Computed values

HSE06 with r2SCAN's spin-orbit shift run on 2D heterostructure In2Se3-down/MgPSe3 finished: calculated Eg(bottom layer) = 3.04 eV, calculated Eg(top layer) = 1.50 eV
HSE06 with r2SCAN's spin-orbit shift run on BiTeCl on TeO2 finished: calculated Eg(bottom layer) = 3.67 eV